Calculated properties

Within MACE-MPA-0 (machine-learned potential), tetragonal LaB₂C₂ in P4/mbm, #127 is found to have a unit-cell volume (Z = 2) of 114.5 Å³ and a volume per atom of 11.45 Å³.
Within PET-OMAD-S (machine-learned potential), tetragonal Zn₂SeO in P4̄m2, #115 is found to have a unit cell volume (4 atoms) of 65.55 Å³.
Within r²SCAN, delta-Pd₂Al₃ in P3̄m1, #164 is found to have a volume of the conventional unit cell of 79.47 Å³, a number of formula units Z of 1 and a volume per atom of 15.89 Å³.
Within r²SCAN, tetragonal Cu₂InAlS₄ in I4̄2m, #121 is found to have a cell volume of 315.0 Å³ and a number of formula units Z of 2.
monoclinic Zn₁₆VW₇O₃₂ in C2, #5 was studied in r2SCANh, where its unit cell volume equals 1462 Å³ and its number of atoms in the cell equals 112.
Within r2SCAN+rVV10, Bi8Se3 in R-3m is found to have a unit cell volume (hexagonal axes) of 1067 Å³ and a number of formula units Z of 3.
InGa2N3 in Cm was studied in MACE-MPA-0+D3(BJ) (machine-learned potential), where its unit-cell volume equals 305.0 Å³ and its number of formula units Z equals 4.
Within r2SCAN+D3(BJ)+SOC, HgZn2SSe2 in P3m1 is found to have a conventional cell volume (Z = 1) of 139.3 Å³.